First-principles data

Formula & Symmetry & System & Functional & Remark & Result & expt. \\
\hline
Sn$_{2}$BeMgP$_{4}$ & #82 & vacant phosphorus site (Va$_{\mathrm{P}}$) & r²SCAN with HSE06 band edges & - & transition level above valence band (+1/0) 0.55 eV; transition level below conduction band (+1/0) 1.33 eV; transition level above valence band (0/-1) 0.96 eV; transition level below conduction band (0/-1) 0.91 eV & - \\
GaRhSc & #189 & - & r2SCAN meta-GGA & - & wavelength (dip in reflectance) 610 nm; reflectance (dip in reflectance) 41 % & - \\
ThAgKS$_{3}$ & #63 & - & r²SCAN+rVV10 & - & hole mass (along a) 1.9 m_e; hole mass (along b) 2.8 m_e; hole mass (along c) 3.0 m_e & - \\
FeMnLa$_{3}$S$_{7}$ & #173 & 600 K & r2SCAN meta-GGA & - & lattice thermal conductivity within one 100 nm grain (a) 0.74 W/(m K); lattice thermal conductivity within one 100 nm grain (b) 0.74 W/(m K); lattice thermal conductivity within one 100 nm grain (c) 0.95 W/(m K) & - \\
PaGe$_{3}$ & #221 & - & r2SCAN meta-GGA & - & reflectance (450 nm) 55 %; reflectance (550 nm) 56 %; reflectance (633 nm) 55 %; reflectance (650 nm) 56 % & - \\
ZnSr$_{2}$Ba$_{8}$ & #71 & - & r2SCAN meta-GGA & - & electrons per atom (filled shells, Ba 5p) 6.0; band centre from the Fermi level (filled shells, Ba 5p) -14.76 eV; electrons per atom (filled shells, Zn 3d) 10; band centre from the Fermi level (filled shells, Zn 3d) -7.31 eV & - \\
TiMg$_{4}$N$_{4}$ & #2 & vacant nitrogen site (Va$_{\mathrm{N}}$), 2i Wyckoff site with reduced coordinates (0.34, 0.32, 0.53) & r²SCAN with HSE06 band edges & - & transition level above valence band (+3/+2) 0.44 eV; transition level below conduction band (+3/+2) 2.35 eV; transition level above valence band (+2/+1) 1.32 eV; transition level below conduction band (+2/+1) 1.47 eV; transition level above valence band (+1/0) 2.59 eV; transition level below conduction band (+1/0) 0.19 eV & - \\
CuPt$_{2}$ & #62 & - & r2SCAN meta-GGA & - & interband ε2 (0.5 eV) 203; interband ε2 (0.75 eV) 96; interband ε2 (1 eV) 54; interband ε2 (1.25 eV) 37; interband ε2 (1.5 eV) 27; interband ε2 (2 eV) 18 & - \\
cinnabar-type mercuric selenide & - & - & r2SCAN meta-GGA & doubtful: it includes the strain energy of another functional's geometry & formation energy -0.27 eV/atom & HgSe (F-43m): formation enthalpy -43.3 kJ/mol, or -0.224 eV/atom \\
PdPt$_{3}$V$_{2}$ & #65 & (010) face, d$_{slab}$ = 11.4 Å & MACE-MPA-0 (machine-learned potential) & - & surface energy 2.37 J/m2 & - \\
AlCo$_{5}$Fe$_{2}$B$_{2}$ & #127 & - & r2SCAN meta-GGA & - & states at the Fermi level per eV per atom of its element (Fe 3d) 0.086; states at the Fermi level per eV per atom of its element (Co 3d) 0.36; states at the Fermi level per eV per atom of its element (Al 3p) 0.28; states at the Fermi level per eV per atom of its element (B 2p) 0.18 & - \\
C$_{10}$H$_{20}$N$_{4}$O$_{4}$S & #2 & - & r²SCAN+rVV10 & - & field gradient Vzz (S) 21.2 ×10²¹ V/m²; field gradient's asymmetry (S) 0.56; quadrupole coupling size (S) 35.6 MHz; highest NQR line (S) 18.7 MHz & - \\
ScMnTlS$_{3}$ & #63 & - & r2SCAN meta-GGA & - & distance to the next valence band of its spin 0.34 eV & - \\
NaRb$_{5}$O$_{2}$Te & #123 & neutral vacant tellurium site (Va$_{\mathrm{Te}}$), 36-atom supercell & r2SCAN meta-GGA & - & largest spin moment on one atom 0.009 μB & - \\
Bi$_{2}$BaO$_{6}$ & #162 & - & r2SCAN meta-GGA & - & electronic permittivity by r2SCAN 3.97 & - \\
Sr16Ti6IrTaO32 & P-1 & - & r²SCANh & - & calculated band gap with spin-orbit coupling 1.74 eV; density 5.59 g/cm³; energy above competing phases -4 meV/atom & - \\
Ga$_{10}$RhLa$_{2}$ & #139 & - & r2SCAN meta-GGA & - & permittivity at 633 nm (ε1) -3.7; permittivity at 633 nm (ε2) 30 & - \\
scandium carbodiimide & #167 & hydrogen interstitial (H$_{\mathrm{i}}$) & r²SCAN, against HSE06's band edges & - & defect's donor level, below the conduction-band bottom 1.87 eV; defect's deepest level, from the nearer band edge 1.87 eV; defect's acceptor level, above the valence-band top 2.80 eV; formation energy of interstitial H⁺ at the valence-band top -1.11 eV & - \\
amorphous Sb$_{52}$Te$_{33}$S$_{15}$ & - & - & r²SCAN+rVV10 & a learned potential made the glass & density 5.624 g/cm³; Young's modulus 23.8 GPa; mean coordination 2.68; mean bond length 2.805 Å; formation energy -0.0158 eV/atom & - \\
PtNiHf$_{2}$ & #38 & - & r2SCAN meta-GGA & - & states at Fermi level with spin-orbit coupling 0.52 per eV per atom; cohesive energy with spin-orbit coupling 6.29 eV/atom & - \\
Ag$_{5}$F$_{8}$ & #12 & - & r2SCAN meta-GGA & - & Curie temperature 37 K; mean field temperature 178 K; Curie Weiss temperature 140 K & - \\
PdCo$_{3}$Fe & #2 & P$\bar{1}$ atomic arrangement with 75% mixed pairs & MACE-MPA-0 (machine-learned potential) & - & volume 12.2 Å³/atom & - \\
Au$_{6}$RhMg$_{5}$ & #71 & - & r2SCAN meta-GGA & - & states at the Fermi level per eV per atom of its element (Rh 4d) 0.88; states at the Fermi level per eV per atom of its element (Au 5d) 0.059 & - \\
CsRbGe2F6 & Pm & - & PBE0-1/3+SOC & - & lowest optical phonon at the zone centre (negative if imaginary) 37.24 cm⁻¹ & - \\
HfCs$_{2}$Se$_{3}$ & #63 & - & r²SCAN+rVV10 & - & magnetic moment 0.00 μB/atom & - \\
BaLa$_{2}$TeO$_{8}$ & #2 & - & r2SCAN meta-GGA & - & mean phonon frequency (Ba) 90 cm-1; mean phonon frequency (La) 143 cm-1; mean phonon frequency (Te) 254 cm-1; mean phonon frequency (O) 392 cm-1 & - \\
PtRhCr$_{2}$ & #119 & - & r2SCAN meta-GGA & - & mean Bader charge (Cr) 0.88 e; mean Bader charge (Rh) -0.63 e; mean Bader charge (Pt) -1.14 e & - \\
ordered Ga$_{0.75}$Al$_{0.25}$P$_{0.75}$Sb$_{0.25}$ & #160 & - & r2SCAN meta-GGA & - & lowest optical phonon at the zone centre (negative if imaginary) 51.89 cm⁻¹; mean lattice thermal conductivity at 300 K 26.36 W/(m K); lattice thermal conductivity across the c axis at 300 K 29.35 W/(m K); lattice thermal conductivity along the c axis at 300 K 20.37 W/(m K); mean lattice thermal conductivity at 300 K with a single isotope of each element 27.22 W/(m K) & - \\
Ti$_{2}$HfTe$_{6}$ & #162 & - & r²SCAN+rVV10 & - & formation energy -0.87 eV/atom & - \\
CuGeAsSe & #160 & - & r2SCAN meta-GGA & - & bulk modulus 70 GPa & - \\
AlLaTe$_{3}$ & #12 & - & r²SCAN+rVV10 & - & bulk modulus 43 GPa & - \\
Ir$_{5}$Ta & #65 & (001)-plane biaxial strain: -0.75% & r2SCAN meta-GGA & - & lowest optical phonon at the zone centre (negative if imaginary) 115.5 cm⁻¹ & - \\